Calculated properties

When TiO2 (I41/amd) is measured, the mean surface energy is 0.74 J/m² (anatase, anhydrous surface). Within r²SCAN, anatase TiO2 (I41/amd) is found to have a mean surface energy of the equilibrium shape of 0.71 J/m², a share of the equilibrium shape on its main form of face of 92 %, a flatness of the equilibrium shape of 1, an elongation of the equilibrium shape of 1.5, a sphericity of the equilibrium shape of 0.85 and a formation energy of a 5 nm particle of -3.256 eV per atom.
tetragonal Cs2Al4Sb3Te2I (P-4m2) was studied in r²SCAN+rVV10 (remark: with most of the surface rearranged), where its mean surface energy of the equilibrium shape equals 0.51 J/m², its share of the equilibrium shape on its main form of face equals 38 %, its flatness of the equilibrium shape equals 1.45, its elongation of the equilibrium shape equals 1, its sphericity of the equilibrium shape equals 0.92 and its formation energy of a 5 nm particle equals -0.589 eV per atom.